{"formula": "PbTiTeO6", "sg": "P-31c", "xc": "r²SCAN shifted to the HSE06 gap", "theoretical absorption threshold measured from the band-gap energy [eV]": 1.25, "direct absorption edge (α = 10 μm⁻¹) [eV]": 4.37, "direct-transition absorption coefficient α(589 nm) [per μm]": 0.00, "ideal solar cell efficiency for a 0.5 μm thick absorber with direct absorption only [%]": 3.5}
{"formula": "Cu2CdSiSeS3", "sg": "Cm", "xc": "r²SCAN with spin–orbit coupling", "remark": "The undoped crystal's own electrons and holes change the coefficient by 10 μV/K or more up to 10¹⁸ per cm³ at 900 K, and the second set's often at heavier doping and lower temperature too. Those values hang on the gap, and on giving electrons and holes the same relaxation time. r2SCAN usually makes a gap too narrow. HSE06 gives these bands a gap of 2.08 eV", "undoped electrical conductivity over relaxation time along the best-conducting direction at 900 K [×10¹⁸ per Ω m s]": 0.0052, "second-largest principal value of intrinsic σ/τ at 900 K [×10¹⁸ per Ω m s]": 0.0048, "undoped conductivity-to-relaxation-time ratio in the third most conductive principal direction at 900 K [×10¹⁸ per Ω m s]": 0.0042}